According to PET-MAD-S 1.6 (machine-learned potential), Sc<sub>5</sub>Si<sub>4</sub> [No. 12] has a volume of the unit cell of 338.6 Å³ and a number of atoms in the cell of 18. At the PET-OMAD-S (machine-learned potential) level, Zr<sub>5</sub>CuSn<sub>3</sub> [No. 193] shows a volume of the unit cell (Z = 2) of 368.9 Å³. According to DFT-LDA, MgBi<sub>2</sub>TiO<sub>6</sub> [No. 148] has a volume of the unit cell (hexagonal axes, 30 atoms) of 355.6 Å³. At the r²SCAN+rVV10 level, Rb<sub>2</sub>TlAlAs<sub>2</sub> [No. 72] shows a volume of the unit cell of 743.5 Å³ and a number of atoms in the cell of 24. According to r²SCAN, Rb<sub>2</sub>CrO<sub>3</sub> [No. 64] has a volume of the unit cell of 909.6 Å³ and a number of formula units Z of 8. According to DFT-LDA, HfTe<sub>2</sub> [No. 164] has a volume of the unit cell (Z = 1) of 82.64 Å³. At the r²SCAN+rVV10 level, HfTeO<sub>5</sub> [No. 9] shows a volume of the unit cell of 327.3 Å³ and a number of atoms in the cell of 28. At the r²SCAN level, Be<sub>6</sub>In<sub>5</sub>Al<sub>7</sub>Si<sub>6</sub>N<sub>24</sub> [No. 1] shows a volume of the unit cell (Z = 1) of 490.1 Å³ and a volume per atom of 10.21 Å³. According to PET-OMat-S (machine-learned potential), Sc2Y2AlN5 [I4mm] has a volume of the unit cell (20 atoms) of 250.2 Å³. At the r²SCAN level, BeCdSe<sub>2</sub> [No. 122] shows a volume of the unit cell (16 atoms) of 354.8 Å³ and a volume per atom of 22.18 Å³. At the r²SCAN level, Ga<sub>5</sub>PAs<sub>3</sub>Sb [No. 8] shows a volume of the unit cell of 466.8 Å³, a number of formula units Z of 2 and a volume per atom of 23.34 Å³. At the r²SCAN level, Na<sub>6</sub>UMo<sub>4</sub>O<sub>18</sub> [No. 2] shows a volume of the unit cell (Z = 2) of 870.6 Å³ and a volume per atom of 15.01 Å³. According to GGA-PBEsol, ZrVN<sub>2</sub> [No. 123] has a volume of the unit cell of 41.46 Å³ and a number of formula units Z of 1. According to GGA-PBEsol, CdPbO<sub>3</sub> [No. 155] has a volume of the unit cell (hexagonal axes, 30 atoms) of 420.6 Å³ and a volume per atom of 14.02 Å³. According to HSE06+D3, HgI [No. 139] has a volume of the unit cell (8 atoms) of 298.1 Å³. At the PET-MAD-S 1.6 (machine-learned potential) level, Sn<sub>2</sub>NF<sub>4</sub>I [No. 47] shows a volume of the unit cell (8 atoms) of 182.2 Å³ and a volume per atom of 22.77 Å³.